First-principles data

Task: estimate the r2SCAN, harmonic result for Ruddlesden-Popper SrLa2Al2O7.
Answer: ratio of the frequencies just above and just below the lowest phonon gap in r2SCAN (1 for a gapless spectrum) 1.02, E_ZPE (r2SCAN) 64.5 meV atom⁻¹ and vibrational entropy S_vib at 298 K (r2SCAN) 235 J/(mol K)

Task: estimate the r2SCAN result for CaAu3Al7 (R-3c, no. 167).
Answer: formation energy relative to the convex hull 13 meV atom⁻¹, atomisation energy per atom 3.90 eV/atom, density of states at the Fermi energy 0.41 per eV per atom, bare electronic specific heat coefficient γ 10.7 mJ/(mol K²), density ρ 6.86 g/cm3 and ΔH_f (incl. SOC) -0.530 eV/atom

Task: estimate the r2SCAN+rVV10 result for 2H-niobium diselenide (NbSe2) (P6_3/mmc, no. 194).
Answer: formation energy relative to the convex hull 0.0 meV atom⁻¹, atomisation energy per atom 5.07 eV/atom, density of states at the Fermi energy 0.28 per eV per atom, bare electronic specific heat coefficient γ 1.98 mJ/(mol K²) and density ρ 6.14 g/cm3
As measured, it has a Sommerfeld coefficient of 18.51 mJ/(mol K²) (2H) and a density of 6.3 g/cm³.

Q: What does r2SCAN+rVV10 give for CuSn2As3 (Cc, no. 9)?
A: The formation energy relative to the convex hull is 0.0 meV atom⁻¹, the atomisation energy per atom is 3.47 eV/atom, the density of states at the Fermi energy is 0.014 per eV per atom, the bare electronic specific heat coefficient γ is 0.18 mJ/(mol K²), the density ρ is 5.77 g/cm3 and the ΔH_f (incl. SOC) is -0.092 eV/atom.

Task: estimate the r2SCAN result for Sr8Pd2Ga (Cm, no. 8).
Answer: formation energy relative to the convex hull 102 meV atom⁻¹, atomisation energy per atom 2.56 eV/atom, density of states at the Fermi energy 0.54 per eV per atom, bare electronic specific heat coefficient γ 13.9 mJ/(mol K²) and density ρ 3.73 g/cm3

Q: What does r2SCAN, harmonic give for antiperovskite La3AlN (at: R)?
A: The ratio of the frequencies just above and just below the lowest phonon gap in r2SCAN (1 for a gapless spectrum) is 1.29, the E_ZPE (r2SCAN) is 27.7 meV atom⁻¹, the vibrational entropy S_vib at 298 K (r2SCAN) is 193.0 J/(mol K) and the lowest phonon frequency at the R point (r2SCAN, imaginary modes reported as negative) is 29 cm⁻¹.

Q: What does r2SCAN give for Sc4HfIn5 (P4/mmm)?
A: The formation energy relative to the convex hull is 1 meV atom⁻¹, the atomisation energy per atom is 3.94 eV/atom, the density of states at the Fermi energy is 0.50 per eV per atom, the bare electronic specific heat coefficient γ is 11.8 mJ/(mol K²), the density ρ is 7.03 g/cm3 and the ΔH_f (incl. SOC) is -0.500 eV/atom.

Q: What does PBEsol+DMFT give for NiAuIn2 (P-3m1)?
A: The Sommerfeld coefficient γ is 4.156 mJ/(mol K²).

Q: What does r2SCAN+U give for Ba2V3O9 (P2_1, no. 4)?
A: The phonon contribution to the entropy (T = 50 K) is 35 J/(mol K), the phonon contribution to the entropy (T = 100 K) is 99 J/(mol K), the phonon contribution to the entropy (T = 200 K) is 221 J/(mol K), the phonon contribution to the entropy (T = 298 K) is 316 J/(mol K), the phonon contribution to the entropy (T = 600 K) is 522 J/(mol K) and the phonon contribution to the entropy (T = 1000 K) is 690 J/(mol K).

Task: estimate the PBEsol+DMFT result for NiCu2 (P-3m1).
Answer: Sommerfeld coefficient γ 7.593 mJ/(mol K²)

Task: estimate the r2SCAN result for BaAgIn2Ga (I4mm).
Answer: formation energy relative to the convex hull 0.0 meV atom⁻¹, atomisation energy per atom 2.98 eV/atom, density of states at the Fermi energy 0.37 per eV per atom, bare electronic specific heat coefficient γ 4.30 mJ/(mol K²) and density ρ 6.92 g/cm3

Task: estimate the r2SCAN result for ScZr2SnC (P4/mmm, no. 123).
Answer: formation energy relative to the convex hull 116 meV atom⁻¹, atomisation energy per atom 5.97 eV/atom, density of states at the Fermi energy 0.62 per eV per atom, bare electronic specific heat coefficient γ 7.25 mJ/(mol K²), density ρ 6.34 g/cm3 and ΔH_f (incl. SOC) -0.711 eV/atom

Task: estimate the PBEsol result for ScYO3 (R-3).
Answer: lowest optical phonon frequency at Γ (imaginary shown as negative) 166.4 cm⁻¹, mean linear expansion coefficient α at 300 K 6.202 10⁻⁶/K, average Grüneisen parameter at 300 K 1.161, C_p at 300 K 100.00 J/(mol K) and S_298.15 94.45 J/(mol K)

Q: What does r2SCAN give for La6RhIr2Pt (R3, no. 146)?
A: The formation energy relative to the convex hull is 35 meV atom⁻¹, the atomisation energy per atom is 5.69 eV/atom, the density of states at the Fermi energy is 0.65 per eV per atom, the bare electronic specific heat coefficient γ is 15.2 mJ/(mol K²), the density ρ is 8.28 g/cm3 and the ΔH_f (incl. SOC) is -0.762 eV/atom.

Task: estimate the r2SCAN result for TiW3 (Fm-3m).
Answer: isobaric heat capacity at 300 K 96.0 J/(mol K), gravimetric heat capacity (T = 300 K) 0.160 J/(g K) and electronic contribution to the heat capacity 2.0 J/(mol K)

Task: estimate the r2SCAN result for Gd2S3-type yttrium oxide (Y2O3) (Pnma, no. 62).
Answer: heat capacity C_v at 50 K 13.5 J/(mol K), heat capacity C_v at 100 K 42.0 J/(mol K), heat capacity C_v at 200 K 83.0 J/(mol K), heat capacity C_v at 298 K 101.5 J/(mol K), heat capacity C_v at 600 K 118.0 J/(mol K) and heat capacity C_v at 1000 K 122.0 J/(mol K)
In experiments on Y2O3 (Ia-3), the heat capacity is 103.1 J/(mol K).

Q: What does PBEsol+DMFT give for V3PtB4 (Pmmm, no. 47) (-3% biaxial strain in the (001) plane)?
A: The Sommerfeld coefficient γ is 20.008 mJ/(mol K²).

Task: estimate the r2SCAN result for HfSiO4 (I41/amd).
Answer: phonon contribution to the entropy (T = 50 K) 3.6 J/(mol K), phonon contribution to the entropy (T = 100 K) 18.0 J/(mol K), phonon contribution to the entropy (T = 200 K) 55.8 J/(mol K), phonon contribution to the entropy (T = 298 K) 90.6 J/(mol K), phonon contribution to the entropy (T = 600 K) 172.2 J/(mol K) and phonon contribution to the entropy (T = 1000 K) 242.4 J/(mol K)

Task: estimate the r2SCAN result for Sr3Al4 (Immm, no. 71).
Answer: formation energy relative to the convex hull 48 meV atom⁻¹, atomisation energy per atom 3.06 eV/atom, density of states at the Fermi energy 0.56 per eV per atom, bare electronic specific heat coefficient γ 9.31 mJ/(mol K²) and density ρ 2.80 g/cm3

Q: What does r2SCAN give for ScPt5Si (P4/mmm, no. 123)?
A: The formation energy relative to the convex hull is 0.0 meV atom⁻¹, the atomisation energy per atom is 6.32 eV/atom, the density of states at the Fermi energy is 0.31 per eV per atom, the bare electronic specific heat coefficient γ is 5.11 mJ/(mol K²), the density ρ is 15.89 g/cm3 and the ΔH_f (incl. SOC) is -0.976 eV/atom.

Task: estimate the r2SCAN result for MnRh2Ga4 (P4/mmm, no. 123).
Answer: formation energy relative to the convex hull 25 meV atom⁻¹, atomisation energy per atom 4.15 eV/atom, density of states at the Fermi energy 0.36 per eV per atom, bare electronic specific heat coefficient γ 6.02 mJ/(mol K²) and density ρ 8.57 g/cm3

Task: estimate the r2SCAN+rVV10 result for Mn2PdTe4 (Fd-3m, no. 227).
Answer: formation energy relative to the convex hull 78 meV atom⁻¹, atomisation energy per atom 3.45 eV/atom, density of states at the Fermi energy 0.40 per eV per atom, bare electronic specific heat coefficient γ 6.65 mJ/(mol K²), density ρ 6.72 g/cm3 and ΔH_f (incl. SOC) -0.392 eV/atom

Q: What does r2SCAN give for VRu2Ir (Amm2, no. 38)?
A: The formation energy relative to the convex hull is 28 meV atom⁻¹, the atomisation energy per atom is 6.38 eV/atom, the density of states at the Fermi energy is 0.96 per eV per atom, the bare electronic specific heat coefficient γ is 9.08 mJ/(mol K²), the density ρ is 13.63 g/cm3 and the ΔH_f (incl. SOC) is -0.291 eV/atom.

Task: estimate the r2SCAN result for Y3CuSe2 (C2/m).
Answer: formation energy relative to the convex hull 51 meV atom⁻¹, atomisation energy per atom 4.96 eV/atom, density of states at the Fermi energy 0.61 per eV per atom, bare electronic specific heat coefficient γ 8.64 mJ/(mol K²) and density ρ 5.66 g/cm3